{"formula": "TiSSe", "sg": "Cmc21", "xc": "PBEsol+DMFT", "electronic specific heat coefficient [mJ/(mol K²)]": 1.515}
{"formula": "monoclinic Ba5LaPt4", "sg": "C2/m, #12", "xc": "r2SCAN", "E_hull [meV/atom]": 37, "cohesive energy (E_coh) [eV per atom]": 4.51, "DOS at EF [per eV per atom]": 0.51, "Sommerfeld constant without mass enhancement [mJ/(mol K²)]": 12.0, "density [g/cm³]": 7.03, "formation energy per atom including spin-orbit coupling [eV per atom]": -0.769}
{"formula": "orthorhombic CoP", "xc": "r2SCAN", "E_hull [meV/atom]": 0.0, "cohesive energy (E_coh) [eV per atom]": 4.56, "DOS at EF [per eV per atom]": 0.31, "Sommerfeld constant without mass enhancement [mJ/(mol K²)]": 1.46, "density [g/cm³]": 6.60, "lab value": "density = 6.24 g/cm³ (MnP type)"}
{"formula": "tetragonal YPd2Si2", "sg": "I4/mmm, #139", "xc": "r2SCAN", "specific heat c at room temperature [J/g·K]": 0.330, "electronic heat capacity [J/(mol K)]": 1.5}
{"formula": "monoclinic BiSc6Te5", "sg": "C2/m, #12", "xc": "r²SCAN+rVV10", "E_hull [meV/atom]": 63, "cohesive energy (E_coh) [eV per atom]": 4.58, "DOS at EF [per eV per atom]": 0.67, "Sommerfeld constant without mass enhancement [mJ/(mol K²)]": 18.8, "density [g/cm³]": 6.08, "formation energy per atom including spin-orbit coupling [eV per atom]": -1.209}
{"formula": "orthorhombic CoTeBr", "sg": "Pmmn, #59", "case": "sheet, 2 ML", "xc": "PBEsol+DMFT", "electronic specific heat coefficient [mJ/(mol K²)]": 3.492}
{"formula": "monoclinic La2NiSi", "sg": "P21/m, #11", "xc": "r2SCAN", "E_hull [meV/atom]": 40, "cohesive energy (E_coh) [eV per atom]": 4.86, "DOS at EF [per eV per atom]": 0.76, "Sommerfeld constant without mass enhancement [mJ/(mol K²)]": 7.20, "density [g/cm³]": 6.03}
{"formula": "rhombohedral Ti2SnN", "sg": "R3m, #160", "xc": "PBEsol+DMFT", "electronic specific heat coefficient [mJ/(mol K²)]": 6.788}
{"formula": "orthorhombic NiTeO4", "sg": "Imma, #74", "xc": "r²SCAN+U", "isochoric molar heat capacity at 50 K [J/(mol K)]": 13.8, "isochoric molar heat capacity at 100 K [J/(mol K)]": 37.2, "isochoric molar heat capacity at 200 K [J/(mol K)]": 82.8, "isochoric molar heat capacity at 298 K [J/(mol K)]": 109.8, "isochoric molar heat capacity at 600 K [J/(mol K)]": 137.4, "isochoric molar heat capacity at 1000 K [J/(mol K)]": 145.2}
{"formula": "orthorhombic Sc2ZrRu", "sg": "Imm2, #44", "xc": "r2SCAN", "E_hull [meV/atom]": 19, "cohesive energy (E_coh) [eV per atom]": 5.38, "DOS at EF [per eV per atom]": 0.75, "Sommerfeld constant without mass enhancement [mJ/(mol K²)]": 7.08, "density [g/cm³]": 5.76}
{"formula": "orthorhombic Al2TiN3", "sg": "Cmmm, #65", "xc": "PBEsol+DMFT", "electronic specific heat coefficient [mJ/(mol K²)]": 3.642}
{"formula": "FeAl6 IMC", "xc": "r2SCAN", "volume change on formation from the elements [%]": -4.32, "formation energy relative to the pure elements [kJ/mol]": -86.8, "signed distance to the convex hull of competing phases (negative if stable) [kJ/mol]": -8.4, "Young's modulus of elasticity [GPa]": 169, "bulk modulus [GPa]": 118, "G [GPa]": 67}